Computed values

Within r2SCAN with HSE06 band edges, a N_O center in BiScO4 (space group Cmmm) (on the 4j site with fractional coordinates 0, 0.2, 0.5) is found to have a unpaired electrons (charge +1) of 0.00 and a unpaired electrons (charge 0) of 1.
ordered W0.5Mo0.5 (space group Fd-3m) was studied in r2SCAN, where its plasma energy equals 7.5 eV, its root mean square Fermi speed equals 0.89 ×10⁶ m/s, its states of both spins at Fermi level equals 0.43 per eV per atom, its electron phonon coupling lambda equals 0.31, its transport electron phonon coupling equals 0.31 and its phonon energy below which half of the transport coupling lies equals 21 meV.